First-principles data

Compound, Symmetry, Theory, Remark, Result
Pb2BrCl3, P3m1, r2SCAN shifted to the HSE06 gap with spin–orbit coupling, -, n(E ⊥ c) at 589 nm 2.27; RI at 589 nm (along c) 2.12
RhTb7Br12, R-3, r2SCAN+rVV10 shifted to the HSE06 gap, -, n(E ⊥ c) at 589 nm 1.95; RI at 589 nm (along c) 2.30
B3S3Br3, P21/c, r2SCAN+rVV10 shifted to the HSE06 gap, -, n_b(589 nm) 1.80; 589 nm refractive index along an indicatrix axis inclined at 11° to a 2.06; 589 nm refractive index for polarization 15° off the c-axis 2.13
MoW2Se2S4, P3m1, r2SCAN+rVV10 shifted to the HSE06 gap, -, n(E ⊥ c) at 589 nm 4.62; RI at 589 nm (along c) 3.12
MgSr2SbAs, Cmc2_1, r2SCAN+rVV10 shifted to the HSE06 gap, -, refractive index n along [100] at λ = 589 nm 3.43; n_b(589 nm) 3.46; RI at 589 nm (along c) 3.51
Na5SbO5, C2/c, r2SCAN shifted to the HSE06 gap, -, n_b(589 nm) 1.65; 589 nm refractive index along an indicatrix axis inclined at 51° to a 1.70; 589 nm refractive index for polarization 33° off the c-axis 1.71
SrCd3C4O12, R32, r2SCAN shifted to the HSE06 gap, -, n(E ⊥ c) at 589 nm 1.76; RI at 589 nm (along c) 1.58
TlRb4Cl5, I4/m, r2SCAN shifted to the HSE06 gap with spin–orbit coupling, -, n(E ⊥ c) at 589 nm 1.69; RI at 589 nm (along c) 1.71
NpIn2CsCl6, R3, r2SCAN+rVV10 shifted to the HSE06 gap, -, n(E ⊥ c) at 589 nm 1.85; RI at 589 nm (along c) 1.86
HoBa2O3Cl, P4/nmm, r2SCAN shifted to the HSE06 gap, -, n(E ⊥ c) at 589 nm 1.89; RI at 589 nm (along c) 1.93
Ta7Li3O19, P6_3/m, r2SCAN shifted to the HSE06 gap, -, n(E ⊥ c) at 589 nm 2.17; RI at 589 nm (along c) 2.23
KLiThTe3, Cmcm, r2SCAN+rVV10 shifted to the HSE06 gap, -, refractive index n along [100] at λ = 589 nm 3.10; n_b(589 nm) 2.72; RI at 589 nm (along c) 2.94
Ni2CoTa, Amm2, DFT-PBEsol, doubtful: two programs disagree under PBEsol, refractive index at a wavelength of 589 nm 4.697; optical constant k at λ = 193 nm 2.519
Bi2Ca2O2Se3, C2/m, r2SCAN shifted to the HSE06 gap with spin–orbit coupling, -, 589 nm refractive index for polarization 8° off the c-axis 2.72; n_b(589 nm) 4.83; refractive index n for 589 nm light polarised nearly normal to the b–c plane 5.25
Hg2TlCsSe4, I222, r2SCAN+rVV10 shifted to the HSE06 gap, -, refractive index n along [100] at λ = 589 nm 3.16; n_b(589 nm) 2.90; RI at 589 nm (along c) 2.57
PuCuSrS3, Cmcm, r2SCAN shifted to the HSE06 gap, -, refractive index n along [100] at λ = 589 nm 2.13; n_b(589 nm) 2.52; RI at 589 nm (along c) 2.87
C13H13FO4S, P-1, r2SCAN+rVV10 shifted to the HSE06 gap, -, principal refractive index at 589 nm (51° from b) 1.58; 589 nm refractive index for polarization 29° off the c-axis 1.79; 589 nm refractive index along an indicatrix axis inclined at 27° to a 1.87
AgScGeS3, Cmcm, r2SCAN shifted to the HSE06 gap, -, refractive index n along [100] at λ = 589 nm 3.57; n_b(589 nm) 4.06; RI at 589 nm (along c) 3.71
Sc2Na3SbS6, C2/m, r2SCAN shifted to the HSE06 gap, -, index of refraction at 589 nm for light polarized perpendicular to the ab-plane 2.50; refractive index n along [100] at λ = 589 nm 2.91; n_b(589 nm) 2.92
BaAgRbBr4, P2_1/m, r2SCAN+rVV10 shifted to the HSE06 gap, -, n_b(589 nm) 1.83; 589 nm refractive index along an indicatrix axis inclined at 47° to a 1.86; 589 nm refractive index for polarization 28° off the c-axis 1.88
IBrCl, P1, r2SCAN+rVV10 shifted to the HSE06 gap, -, refractive index n for 589 nm light polarised nearly normal to the b–c plane 2.04; 589 nm refractive index for polarization 34° off the c-axis 2.80; principal refractive index at 589 nm (46° from b) 4.13
perovskite-type Ta2CuO6, Pmmm, r2SCAN shifted to the HSE06 gap, -, refractive index n along [100] at λ = 589 nm 2.23; n_b(589 nm) 2.23; RI at 589 nm (along c) 2.12
KPbYBr6, P-31c, r2SCAN shifted to the HSE06 gap with spin–orbit coupling, -, n(E ⊥ c) at 589 nm 1.98; RI at 589 nm (along c) 1.91
LiBaBiS3, Pnma, r2SCAN shifted to the HSE06 gap, -, refractive index n along [100] at λ = 589 nm 3.35; n_b(589 nm) 3.06; RI at 589 nm (along c) 2.85
PuSr2Cl8, C2/m, r2SCAN+rVV10 shifted to the HSE06 gap, -, n_b(589 nm) 1.78; refractive index at 589 nm nearly normal to the ab plane 1.83; 589 nm refractive index along an indicatrix axis inclined at 5° to a 1.92
PaPdPbSe3, P2_1/m, r2SCAN+rVV10 shifted to the HSE06 gap, -, 589 nm refractive index along an indicatrix axis inclined at 26° to a 2.82; 589 nm refractive index for polarization 17° off the c-axis 3.09; principal refractive index at 589 nm (11° from b) 3.39
Li4I2BrCl, Pmn2_1, r2SCAN+rVV10 shifted to the HSE06 gap, -, refractive index n along [100] at λ = 589 nm 1.77; n_b(589 nm) 1.78; RI at 589 nm (along c) 1.79
WVO4, Pna2_1, r2SCAN+U shifted to the HSE06 gap, -, refractive index n along [100] at λ = 589 nm 1.73; n_b(589 nm) 2.54; RI at 589 nm (along c) 2.37
Ag2NaRbSe2, P-3m1, r2SCAN+rVV10 shifted to the HSE06 gap, -, n(E ⊥ c) at 589 nm 2.81; RI at 589 nm (along c) 2.41
C30H26CuN4O4, P-1, r2SCAN+rVV10 shifted to the HSE06 gap, -, 589 nm refractive index along an indicatrix axis inclined at 28° to a 1.67; principal refractive index at 589 nm (10° from b) 1.70; 589 nm refractive index for polarization 26° off the c-axis 1.95
Rb3H2I3, P-1, r2SCAN+rVV10 shifted to the HSE06 gap, -, 589 nm refractive index along an indicatrix axis inclined at 29° to a 1.77; 589 nm refractive index for polarization 36° off the c-axis 1.78; principal refractive index at 589 nm (44° from b) 1.80
Na2Dy2B2TeO10, P21/c, r2SCAN shifted to the HSE06 gap, -, refractive index at 589 nm nearly normal to the ab plane 1.77; n_b(589 nm) 1.77; 589 nm refractive index along an indicatrix axis inclined at 5° to a 1.79